When trechmannite (AgAsS₂) is calculated with HSE06, the calculated E_g is 2.17 eV. Measurements on AgAsS2 (phase not stated) find a band gap of 2.08 eV (295 K, indirect, polarization perpendicular to crystal axis, indirect absorption edge).

When AgZn2InSe4 in I-42m (-4.5% biaxial strain in the (001) plane, other dimensions held) is calculated with SCAN0, the calculated E_g is 2.63 eV.

When rhombohedral TlPt₂S₃ in R3̄m, no. 166 is calculated with HSE06, the calculated E_g is 1.53 eV.

When trigonal SnGeCO₆ in P312, no. 149 is calculated with evGW0@r²SCAN, the calculated E_g is 3.07 eV.

We ran HSE06 on hexagonal La2O3 in P-3m1 (+1.6% biaxial strain in the (10-10) plane) and found that its calculated E_g is 5.22 eV. Experimentally, unstrained La2O3 (hexagonal, P-3m1) has a band gap of 5.8 eV.

When monoclinic Ti₂Rh₂MgZn in C2/m, no. 12 is calculated with PBEsol, the calculated E_g is 0.00 eV.

We ran PBEsol on tetragonal Nb₂WAu₂ in I4/mmm, no. 139 and found that its calculated E_g is 0.00 eV.

We ran r²SCAN0+SOC on tetragonal AgInAt₄ in I4̄, no. 82 (-1.6% (001) biaxial strain) and found that its calculated E_g is 2.01 eV.

We ran rVV10 on monoclinic C₂₀H₁₄S₂ in P2₁/c, no. 14 (at 2 GPa) and found that its calculated E_g is 0.86 eV.

When trigonal RbMgRuBr₆ in P312, no. 149 is calculated with HSE06, the calculated E_g is 1.88 eV.

When monoclinic MnCoNi₁₀ in C2/m, no. 12 is calculated with PBEsol, the calculated E_g is 0.00 eV.

We ran DD-r²SCANH with spin-orbit coupling on TiSnF6 in P1 and found that its calculated E_g is 6.13 eV.